Simulation summary

| crystal | symmetry | case | method | remark | result |
|---|---|---|---|---|---|
| bismuth copper oxyselenide | P4/nmm | negative charge carriers (e⁻) | r²SCAN with spin–orbit coupling | The undoped crystal's own electrons and holes change the coefficient by 10 μV/K or more up to 10¹⁸ per cm³ at 300 K, up to 10¹⁹ at 600 K and up to 10²⁰ at 900 K, and the second set's often at heavier doping and lower temperature too. Those values hang on the gap, and on giving electrons and holes the same relaxation time. r2SCAN usually makes a gap too narrow. HSE06 gives these bands a gap of 0.72 eV | Seebeck coefficient at 300 K (doping 1e+18 per cm³) -262 μV/K; Seebeck coefficient at 300 K (doping 1e+19 per cm³) -128 μV/K; Seebeck coefficient at 300 K (doping 1e+20 per cm³) -63 μV/K |
| BaVO3Cl | Pnma | negative charge carriers (e⁻) | r²SCAN with spin–orbit coupling | - | Seebeck coefficient at 300 K (doping 1e+18 per cm³) -650 μV/K; Seebeck coefficient at 300 K (doping 1e+19 per cm³) -452 μV/K; Seebeck coefficient at 300 K (doping 1e+20 per cm³) -259 μV/K; Seebeck coefficient at 300 K (doping 1e+21 per cm³) -91 μV/K |
| ordered Mg0.5Zn0.5Te | P-4m2 | hole transport | r²SCAN with spin–orbit coupling | - | Seebeck coefficient at 300 K (doping 1e+18 per cm³) 500 μV/K; Seebeck coefficient at 300 K (doping 1e+19 per cm³) 306 μV/K; Seebeck coefficient at 300 K (doping 1e+20 per cm³) 134 μV/K; Seebeck coefficient at 300 K (doping 1e+21 per cm³) 39 μV/K |
| ThSiSe | I4/mmm | hole transport | HSE06 with spin–orbit coupling | - | Seebeck coefficient at 300 K (doping 1e+18 per cm³) 23 μV/K; Seebeck coefficient at 300 K (doping 1e+19 per cm³) 23 μV/K; Seebeck coefficient at 300 K (doping 1e+21 per cm³) 28 μV/K |